Task: estimate the r²SCAN result for La2OS2 (Pnma).
Answer: Frohlich constant for electrons 2.13, electron polaron binding energy Ep 89 meV, polaron-renormalized electron effective mass 1.1 mₑ, hole Fröhlich coupling constant 2.64, binding energy E_pol of a hole polaron 112 meV and polaron-renormalised hole mass 2.1 mₑ